{"formula": "tetragonal NaAlTe2", "sg": "P-4m2, no. 115", "xc": "r2SCAN", "unit cell volume [Å³]": 136.7, "number of formula units Z": 1}
{"formula": "tetragonal Cs2AgZrF8", "sg": "P4/m, no. 83", "xc": "r2SCAN", "unit cell volume [Å³]": 230.6, "number of atoms in the cell": 12}